Calculated properties

According to SevenNet-l3i5 (machine-learned potential), NaInO₂ [R-3m, rhombohedral] has a unit cell volume (hexagonal axes) of 155.4 Å³ and a number of formula units Z of 3.

According to MACE-MPA-0 (machine-learned potential), HGaO2 [R3m] has a unit-cell volume (hexagonal axes) of 108.9 Å³, a number of formula units Z of 3 and a volume per atom of 9.076 Å³.

According to r2SCAN+SOC, NbMo₅ [Cmmm, orthorhombic] has a unit cell volume (12 atoms) of 191.9 Å³.

At the r2SCAN meta-GGA level, La2Pt2Sb [Immm] shows a cell volume (Z = 2) of 246.2 Å³.

According to r2SCAN meta-GGA, BeSiN₂ [Pmc2₁, orthorhombic] has a cell volume of 132.6 Å³ and a number of formula units Z of 4.

According to r2SCAN+rVV10, Cs₂PtS₂ [Immm, orthorhombic] has a cell volume V (10 atoms) of 283.9 Å³ and a volume per atom of 28.39 Å³.

According to DFT (PBEsol), NbBe2C2 [P-3m1] has a volume of the conventional unit cell (Z = 1) of 42.40 Å³ and a volume per atom of 8.480 Å³.

According to r2SCAN+U, Cu5CoSc6O13 [Amm2] has a cell volume of 622.5 Å³ and a number of atoms in the cell of 50.

According to rSCAN, MgZrHg [P4/nmm, tetragonal] has a unit cell volume of 129.2 Å³, a number of formula units Z of 2 and a volume per atom of 21.54 Å³.

At the r2SCAN meta-GGA level, Cu₄NiSi₂S₇ [P1, triclinic] shows a unit-cell volume (14 atoms) of 243.3 Å³.

According to DFT-LDA, Cu₃Ni [Pm-3m, cubic] has a unit cell volume (Z = 1) of 42.43 Å³.

According to r2SCAN+rVV10, AlHTe [P1, triclinic] has a unit-cell volume of 157.1 Å³ and a number of atoms in the cell of 6.

At the r2SCAN meta-GGA level, Nb₆Mo₃W [Amm2, orthorhombic] shows a volume of the unit cell of 339.3 Å³ and a number of formula units Z of 2.

According to r2SCAN meta-GGA, Mg₂Ta₄Se₃S₅ [Pm, monoclinic] has a conventional cell volume of 265.5 Å³, a number of formula units Z of 1 and a volume per atom of 18.97 Å³.

At the r2SCAN meta-GGA level, Y₂Cu₃GaGe₄ [P-4m2, tetragonal] shows a unit cell volume (Z = 1) of 173.3 Å³ and a volume per atom of 17.33 Å³.

According to DFT (PBE), CuInOS [Pmm2, orthorhombic] has a volume of the unit cell (4 atoms) of 71.16 Å³.

According to WC, ZrCrN2 [P-6m2] (remark: not the ground state) has a unit-cell volume of 49.93 Å³, a number of atoms in the cell of 4 and a volume per atom of 12.48 Å³.

According to DFT (PBEsol), hcp Cr [P63/mmc] has a cell volume of 22.98 Å³ and a number of atoms in the cell of 2.

At the r2SCAN meta-GGA level, Ta2O5 [Pmmn] shows a volume of the conventional unit cell of 193.4 Å³ and a number of atoms in the cell of 14.

According to PET-OMat-S (machine-learned potential), ilmenite-type SnTiO₃ has a volume of the unit cell (hexagonal axes, Z = 6) of 474.2 Å³.

At the r2SCAN meta-GGA level, K₂Al₂As₂O₇ [P-3m1, trigonal] shows a cell volume of 208.8 Å³ and a number of formula units Z of 1.

According to HSEsol+SOC, Hf2Pd3Ag [P4mm] has a unit cell volume of 100.6 Å³ and a number of formula units Z of 1.

At the SevenNet-l3i5 (machine-learned potential) level, Fe₃Al [I4/mmm, tetragonal] shows a unit cell volume of 191.9 Å³ and a number of atoms in the cell of 16.

At the HSEsol level, BaCdGa4O8 [P-31m] shows a volume of the unit cell of 183.1 Å³ and a number of formula units Z of 1.